- Co4Ni3 (R3): r2SCAN+rVV10 intermediate-to-maximum principal plasma frequency ratio 0.97, α_sol (flat surface) 28 %, plasmonic figure of merit −ε′/ε″ at 800 nm 0.73, reflectance R at λ = 800 nm 73 %, reflectance difference between polarizations at 800 nm 1 points
- NiRhGaAl (Pmmm): r2SCAN formation energy from the elements -0.68 eV/atom
- ScSi deposited on InP(100): r2SCAN energy per unit interface area -1.20 J/m2
- Ba4SnTe5 (I4): r2SCAN (remark: signs depend on the cell's orientation) SHG coefficient d33 40.5 pm/V, SHG coefficient d31 8.94 pm/V